Computed values

compound & space group & case & method & remark & result & experiment \\
\hline
orthorhombic TiVGe2 & Pmm2 & ε_biax = +3% in the (100) plane & r2SCAN meta-GGA & - & cell length a 2.845 Å; lattice constant b 4.225 Å; lattice parameter c 5.194 Å; density ρ 6.493 g/cc; mean distance to the closest neighbouring atom 2.692 Å; shortest V nearest-neighbour distance 2.680 Å & - \\
tetragonal Ta5Mn4Rh & P4/mmm & - & r2SCAN meta-GGA & - & EFG Vzz (Rh) -3.84 ×10²¹ V/m²; (Vxx − Vyy)/Vzz at the Rh site 0.00 & - \\
monoclinic Be2Ge2As3P & C2 & - & r2SCAN meta-GGA & - & conduction-band effective mass at 8° from the c axis 0.31 mₑ; electron effective mass along b 0.32 mₑ; me* (8° from a*) 0.65 mₑ & - \\
orthorhombic Y3Pt3InSn2 & Amm2 & - & r2SCAN meta-GGA & - & interband part of Im ε(ω) at a photon energy of 0.5 eV 13; interband part of Im ε(ω) at a photon energy of 0.75 eV 9.4; interband part of Im ε(ω) at a photon energy of 1 eV 9.6; interband part of Im ε(ω) at a photon energy of 1.25 eV 20; interband part of Im ε(ω) at a photon energy of 1.5 eV 27; interband part of Im ε(ω) at a photon energy of 2 eV 20 & - \\
orthorhombic pentamagnesium digallide & Ibam & - & r2SCAN meta-GGA & metallic, and in good metals electrons carry most of the heat & electronic thermal conductivity from the Wiedemann–Franz law at room temperature 44 W/mK; bulk/shear modulus ratio 1.78; longitudinal speed of sound 5.33 km/s; transverse speed of sound 3.02 km/s; average sound velocity 3.36 km/s; TD 367 K; amorphous limit of the lattice thermal conductivity 0.85 W/mK & Debye temperature = 200 K (orthorhombic, polycrystal, resistivity) \\
orthorhombic Ca2IrPtZn & Imm2 & - & r2SCAN meta-GGA & - & Re(ε) at 633 nm -0.11; imaginary dielectric function ε2(633 nm) 14 & - \\
tetragonal CeUZn2Sb2O2 & P4mm & - & r2SCAN meta-GGA & - & EFG Vzz (Zn) -1.03 ×10²¹ V/m²; (Vxx − Vyy)/Vzz at the Zn site 0.59; Zn quadrupolar coupling constant CQ (absolute value) 3.03 MHz; frequency of the uppermost Zn NQR line 0.857 MHz & - \\
tetragonal VNbO5 & P4/nmm & [100] axis strained uniaxially by -0.75% & r²SCAN+rVV10 & - & calculated Eg 1.61 eV & - \\
orthorhombic Sr3Pd2Au9 & Immm & - & r2SCAN meta-GGA & - & formation energy from the elements -0.58 eV atom⁻¹ & - \\
orthorhombic BaLu2O4 & Pnma & Lu antisite on the Ba site & HSE06 hybrid DFT & further charges may be stable & (+/0) thermodynamic transition level above the valence band edge 4.60 eV; (+/0) thermodynamic transition level below the conduction band edge 0.12 eV & - \\
tetragonal hafnium germanate & I41/amd & - & r2SCAN meta-GGA & - & effective mass of electrons 0.47 mₑ & - \\
monoclinic Pb2SnF8 & C2/m & - & HSE06+BSE & - & exciton binding energy (lowest direct state) 1.116 eV; n at 589 nm including e–h interaction 1.824 & - \\
NaHf2Te4 & P2/m & - & r²SCAN+rVV10 & - & L* 61; CIE a* 8; CIE 1976 b* coordinate 17; C*ab 18 & - \\
triclinic C18H10Cl4N2 & P-1 & - & r²SCAN+rVV10 & - & ΔE_hull 303 meV/atom; cohesive energy 5.23 eV atom⁻¹; density ρ 1.68 g/cc & - \\
monoclinic MnZrSe3 & C2/m & - & r2SCAN meta-GGA & - & avg. on-site spring constant k of Mn 53 N/m; avg. on-site spring constant k of Zr 123 N/m; avg. on-site spring constant k of Se 98 N/m & - \\
rhombohedral Sr10N5BrCl4 & R-3m & - & r2SCAN meta-GGA & - & 11 component of the elastic stiffness tensor in Voigt notation 102 GPa; 12 component of the elastic stiffness tensor in Voigt notation 31.5 GPa; 13 component of the elastic stiffness tensor in Voigt notation 28.4 GPa; 33 component of the elastic stiffness tensor in Voigt notation 93.4 GPa; 44 component of the elastic stiffness tensor in Voigt notation 30.2 GPa; 14 component of the elastic stiffness tensor in Voigt notation -6.7 GPa & - \\
monoclinic MnPd4Au & C2/m & - & r2SCAN meta-GGA & - & 46 component of the elastic stiffness tensor in Voigt notation -21.8 GPa & - \\
cubic CsRbMnF6 & F-43m & - & r²SCAN+U & - & ΔE_hull 7 meV/atom; density ρ 3.85 g/cc & - \\
wurtzite-stannite copper zinc tin sulfide & - & at 8 GPa & r2SCAN meta-GGA & - & strong-absorption onset (α = 10 μm⁻¹) 2.265 eV; R(589 nm) 26.12 %; refractive index at 589 nm 3.036; imaginary part of the refractive index at 589 nm 0.385; refractive index at 193 nm 2.499; imaginary part of the refractive index at 193 nm 1.732 & Cu2ZnSnS4 (I-4) at ambient pressure: refractive index = 2.812 (at 619.9 nm, 300 K, spectroscopic ellipsometry) \\
orthorhombic copper(II) stannate & Ibca & - & r²SCAN+rVV10 & - & density ρ 6.66 g/cc; formation energy ΔEcp relative to the most competing phases 86 meV/atom; cohesive energy 4.64 eV atom⁻¹ & - \\
NbFe4Ru & F-43m & - & r2SCAN meta-GGA & - & electronic density of states at the Fermi level N(EF) 0.77 per eV per atom & - \\
tetragonal lithium orthoantimonate & I4/mmm & - & DFT-LDA & doubtful: it includes the strain energy of another functional's geometry & formation energy from the elements -2.09 eV atom⁻¹ & - \\
tetragonal Li2NiPdCd2In2 & P-4m2 & - & r2SCAN meta-GGA & - & Ni 3d partial density of states at the Fermi level per eV per Ni atom 0.57; Pd 4d partial density of states at the Fermi level per eV per Pd atom 0.18; Cd 4d partial density of states at the Fermi level per eV per Cd atom 0.011; In 5s partial density of states at the Fermi level per eV per In atom 0.062; In 5p partial density of states at the Fermi level per eV per In atom 0.56 & - \\
hexagonal Au5Sb & P-62m & - & HSE06 hybrid DFT & - & calculated band gap with SOC 0.00 eV & - \\
Gd2Co7-type La2Ni7 (0001) surface & - & a half layer of Ni termination above La & r2SCAN meta-GGA & - & Δz of surface Ni (positive away from the slab center) -0.33 Å & - \\
YMnSn2 & Pbam & - & r2SCAN meta-GGA & - & shear modulus of elasticity 43 GPa; E-modulus 106 GPa & - \\
trigonal SrPbTeO6 & P312 & - & PBE0 & - & calculated Eg 4.19 eV & - \\
orthorhombic NaBr·H2O & Pmma & - & HSE06 hybrid DFT & - & calculated Eg 5.58 eV & - \\
monoclinic Ba3Cu2Sn4 & C2/m & - & r2SCAN meta-GGA & - & ρλ along the worst axis 70.7 ×10⁻¹⁶ Ω m² & - \\
θ-aluminium oxide & - & O vacancy & r2SCAN meta-GGA & - & (2+/0) thermodynamic transition level above the valence band edge 2.42 eV; (0/-) thermodynamic transition level above the valence band edge 5.64 eV & - \\
rhombohedral Ge2MnTe4 & R-3m & ε_biax = +0.5% in the (0001) plane & r²SCAN+rVV10 & - & lattice strain Δd/d0 of the (0001) planes -0.386 % & - \\
Sc3SnCN & P-3m1 & - & r2SCAN meta-GGA & - & local magnetic moment on C 0.10 μB & - \\